Computed values

compound  space group  case  theory  remark  result  measured
orthorhombic Ti3Fe  Immm  -  PBEsol+DMFT  -  Sommerfeld coefficient γ 14.196 mJ/(mol K²)  -
rhombohedral Sr2Zr7O16  R-3  -  DFT (r2SCAN)  -  equilibrium volume at room temperature 12.89 Å^3/atom; density at room temperature 5.51 g/cm^3; B_static 187 GPa; K(T = 0 K) 182 GPa; K(T = 300 K) 180 GPa; constant-pressure heat capacity at room temperature 492 J/(mol K)  -
D022 VAl3  -  +2% biaxial strain in (110), no Poisson relaxation  PBEsol+DMFT  -  Sommerfeld coefficient γ 3.328 mJ/(mol K²)  -
tetragonal GdCo2Ge2  I4/mmm  -  PBEsol+DMFT  not the ground state  Sommerfeld coefficient γ 9.500 mJ/(mol K²)  -
cubic TiTaWAl  F-43m  -  PBEsol+DMFT  -  Sommerfeld coefficient γ 1.212 mJ/(mol K²)  -
monoclinic InSe  C2/m  -  r2SCAN+rVV10  -  vibrational entropy at 50 K 16.0 J/(mol K); vibrational entropy at 100 K 36.8 J/(mol K); vibrational entropy at 200 K 66.0 J/(mol K); vibrational entropy at 298 K 84.8 J/(mol K); vibrational entropy at 600 K 119.0 J/(mol K); vibrational entropy at 1000 K 144.4 J/(mol K)  InSe (phase not stated): standard entropy = 19.5 cal/(mol K) (298 K)
monoclinic Au6Ge2Sb  C2/m  -  DFT (r2SCAN)  -  E_hull 89 meV/atom; cohesive energy 3.35 eV/atom; density of states at the Fermi level 0.35 per eV per atom; bare linear specific-heat coefficient γb 7.47 mJ/(mol K²); calculated density 13.4 g/cm^3; E_form (SOC) 0.075 eV/atom  -
tetragonal Ti2TaCu  P4/mmm  -  DFT (r2SCAN)  -  E_hull 76 meV/atom; cohesive energy 5.32 eV/atom; density of states at the Fermi level 1.05 per eV per atom; bare linear specific-heat coefficient γb 9.92 mJ/(mol K²); calculated density 8.81 g/cm^3; E_form (SOC) -0.017 eV/atom  -